DFT results

We ran r2SCAN with HSE06 band edges on a vanadium vacancy (Vac_V) in α-zinc pyrovanadate (remark: further charges may be stable) and found that its number of unpaired electrons (q = +1) is 0.00, its number of unpaired electrons (q = 0) is 1, its number of unpaired electrons (q = -1) is 2, its number of unpaired electrons (q = -2) is 1, its number of unpaired electrons (q = -3) is 0.00 and its number of unpaired electrons (q = -5) is 0.00.